{"compound": "hexagonal Gd2C (digadolinium carbide)", "space_group": "P6_3/mmc", "method": "DFT (PBE)", "volume of the conventional unit cell [Å³]": 139.2, "number of atoms in the cell": 6, "volume per atom [Å³]": 23.20}